First-principles data

Crystal, Symmetry, Functional, Conventional cell volume [Å³], Number of atoms in the cell
In3Ga2AlAs6, C2, r²SCAN+D3(BJ), 603.6, 24